compound  symmetry  case  theory  remark  result
VOSe  P3m1  -  r2SCAN+rVV10  -  V local moment 1.12 μB; O local moment -0.03 μB; Se local moment -0.20 μB
PZT 40/60  Pmm2  -  r²SCAN  -  lead 6s occupation number per atom 1.8; lead 6s band centre (filled states only, valence band top at zero) -5.67 eV; lead 6p occupation number per atom 0.9; lead 6p band centre (filled states only, valence band top at zero) -3.36 eV; zirconium 4d occupation number per atom 1.8; zirconium 4d band centre (filled states only, valence band top at zero) -3.55 eV
TlAlTe2  C2/m  -  r2SCAN+rVV10 shifted to the HSE06 gap  -  refractive index in the long-wavelength limit 3.04; optical permittivity ε_opt 9.26; real part of the complex refractive index at 589 nm 3.65; optical birefringence (λ → ∞) 0.139; birefringence at a wavelength of 589 nm 0.166; absorption threshold for vertical transitions at α = 1 μm⁻¹ 1.98 eV
SrY₂Si₃O₁₀  P2₁/m  point defect V_Si×, Wyck. 4f, frac. coords [0.3, 0.56, 0.7], Si-rich regime  r²SCAN  -  change in total magnetic moment 0.0 μB
MnFe₃Sn₂(PO₄)₆  R3  -  r2SCAN+U  -  elastic stiffness constant C15 -5.8 GPa
Ca₉Ge₃N₂  P3̄m1  (101̄0) facet, terminated by half a layer of CaGe over 2 Ca  r²SCAN  -  directionally averaged tensile surface stress 0.0 N/m
CuNiZn2  P4/mmm  -  HSE03  -  DOS within ~0.2 eV of E_F 0.351 states/eV per atom; average Fermi velocity 8.014 10⁵ m/s
VCrRhPt intermetallic  I4̄m2  -  r²SCAN  -  K_0 199 GPa
In5AlAs3Sb3  P3m1  -  HSEsol  -  computed electronic band gap 0.00 eV
hafnium tungsten oxide HfWO₅  Cc  point defect Ta_W, 1 out of 4  r²SCAN  -  total magnetic moment per cell 1 μB; max. atomic spin moment m_s 0.581 μB
ScGaAl intermetallic  Pnma  -  BEEF-vdW  doubtful: it includes the strain energy of another functional's geometry  E_form -0.51 eV atom⁻¹
BaSn2S5  Pccn  -  LAK  -  E_form -0.99 eV atom⁻¹
CeHg₄Pb intermetallic  P6/mmm  -  r²SCAN  -  Ce local moment 1.09 μB
NdGa₂ (101̄1)/Cu (110) stack, lattice match 3  -  -  r2SCAN+rVV10  -  W_sep 2.47 J m-2; minimum interfacial distance 2.32 Å; Φ(film) − Φ(substrate) -0.614 eV
SnPO₄  P2₁/c  -  r²SCAN  -  E above hull 0.0 meV/atom; cohesive energy per atom 5.14 eV atom⁻¹; density 4.40 g cm⁻³; formation enthalpy with spin-orbit coupling -2.129 eV atom⁻¹
SrGaAlS4  P4/nbm  Al vacancy  r2SCAN with HSE06 band edges  further charges may be stable  E(−3/−2) - E_VBM 2.76 eV; E_CBM - E(−3/−2) 0.98 eV